RbGeClF2 [P21/m] by r2SCAN+rVV10 -> rubidium electric field gradient (Vzz) 2.59 ×10²¹ V/m², Rb quadrupolar asymmetry parameter ηQ 0.24, magnitude of the Rb quadrupole coupling constant 8.35 MHz, maximum rubidium nuclear quadrupole resonance (NQR) frequency 4.21 MHz, germanium electric field gradient (Vzz) -17.4 ×10²¹ V/m², Ge quadrupolar asymmetry parameter ηQ 0.27
tetragonal La2Ir4AuSb3 [P-4m2] by r²SCAN -> lanthanum electric field gradient (Vzz) 5.12 ×10²¹ V/m², La quadrupolar asymmetry parameter ηQ 0.01, magnitude of the La quadrupole coupling constant 25.5 MHz, maximum lanthanum nuclear quadrupole resonance (NQR) frequency 5.47 MHz
orthorhombic Hf4CuC2 [Cmcm] by r²SCAN -> copper electric field gradient (Vzz) -4.41 ×10²¹ V/m², Cu quadrupolar asymmetry parameter ηQ 0.28, magnitude of the Cu quadrupole coupling constant 23.4 MHz, maximum copper nuclear quadrupole resonance (NQR) frequency 11.9 MHz, carbon electric field gradient (Vzz) -0.30 ×10²¹ V/m², C quadrupolar asymmetry parameter ηQ 0.54
tetragonal FePd2Pt [P4/mmm] by r²SCAN -> iron electric field gradient (Vzz) 2.13 ×10²¹ V/m², Fe quadrupolar asymmetry parameter ηQ 0.00, palladium electric field gradient (Vzz) -2.82 ×10²¹ V/m², magnitude of the Pd quadrupole coupling constant 45.0 MHz, maximum palladium nuclear quadrupole resonance (NQR) frequency 13.3 MHz